Computed values

Q: What does r²SCAN+U give for Tl2MgVCl6 (No. 14)?
A: The unit-cell volume (Z = 2) is 491.6 Å³.

Task: estimate the r²SCANh result for rhombohedral yttrium oxyfluoride (No. 166).
Answer: unit-cell volume (hexagonal axes) 234.7 Å³ and number of atoms in the cell 18

Q: What does PET-OMat-S (machine-learned potential) give for CaMg2 (P63/mmc)?
A: The unit-cell volume is 338.6 Å³, the number of formula units Z is 4 and the volume per atom is 28.22 Å³.

Task: estimate the DFT-PBEsol result for Sr3Ga2O6 (No. 139).
Answer: unit-cell volume (Z = 2) 297.6 Å³

Task: estimate the revTPSS result for α-VIr.
Answer: unit-cell volume (Z = 4) 107.2 Å³ and volume per atom 13.40 Å³

Q: What does rev-vdW-DF2 give for Zr3S5Se (No. 156)?
A: The unit-cell volume is 203.6 Å³ and the number of atoms in the cell is 9.

Task: estimate the DFT-r2SCAN result for Sr3Ge2O7 (No. 139).
Answer: unit-cell volume 292.9 Å³ and number of atoms in the cell 24

Q: What does DFT-r2SCAN give for Hf2PtAu3 (No. 99)?
A: The unit-cell volume (Z = 1) is 108.0 Å³ and the volume per atom is 18.00 Å³.

Task: estimate the DFT-r2SCAN result for Pu2C2Cl (C2/c).
Answer: unit-cell volume (Z = 4) 361.4 Å³ and volume per atom 18.07 Å³

Q: What does DFT-r2SCAN give for Sr2Au3Zn5 (No. 115)?
A: The unit-cell volume is 209.7 Å³ and the number of atoms in the cell is 10.

Task: estimate the DFT-r2SCAN result for YRh4Sn6 (No. 121).
Answer: unit-cell volume 465.1 Å³ and number of formula units Z 2

Task: estimate the r²SCAN+U+rVV10 result for FeBrCl5 (C2).
Answer: unit-cell volume 374.6 Å³, number of formula units Z 2 and volume per atom 26.76 Å³

Q: What does PBE+D3 give for lithium fluoride (LiF)?
A: The unit-cell volume (Z = 4) is 65.12 Å³ and the volume per atom is 8.140 Å³.

Task: estimate the DFT-r2SCAN result for LaAlSi (No. 187).
Answer: unit-cell volume (Z = 1) 69.36 Å³ and volume per atom 23.12 Å³

Q: What does PET-OMat-S (machine-learned potential) give for La2NiSiS6 (No. 123)?
A: The unit-cell volume (10 atoms) is 192.9 Å³ and the volume per atom is 19.29 Å³.

Task: estimate the DFT-PBEsol result for NbVB2 (No. 26).
Answer: unit-cell volume 81.05 Å³ and number of atoms in the cell 8

Task: estimate the DFT-PBEsol result for V2AsP (Amm2).
Answer: unit-cell volume 333.0 Å³ and number of atoms in the cell 24

Q: What does MACE-MPA-0 (machine-learned potential) give for CeO (R3m) (remark: not the ground state; doubtful)?
A: The unit-cell volume (hexagonal axes) is 239.9 Å³, the number of atoms in the cell is 12 and the volume per atom is 19.99 Å³.

Q: What does DFT-r2SCAN give for Ca2YSbO6 (No. 14)?
A: The unit-cell volume (20 atoms) is 261.6 Å³.

Q: What does rev-vdW-DF2 give for zinc-blende cadmium selenide?
A: The unit-cell volume is 233.0 Å³, the number of atoms in the cell is 8 and the volume per atom is 29.12 Å³.

Q: What does DFT (LDA) give for BaYSe2F (No. 123)?
A: The unit-cell volume (5 atoms) is 128.1 Å³ and the volume per atom is 25.62 Å³.

Task: estimate the PBE+D3(BJ)+SOC result for SiC3 (No. 187).
Answer: unit-cell volume (4 atoms) 49.19 Å³

Q: What does DFT-r2SCAN give for TmIn2Sn (No. 123)?
A: The unit-cell volume is 97.84 Å³, the number of formula units Z is 1 and the volume per atom is 24.46 Å³.

Q: What does DFT-PBEsol give for NbMo (Imma)?
A: The unit-cell volume (8 atoms) is 130.5 Å³.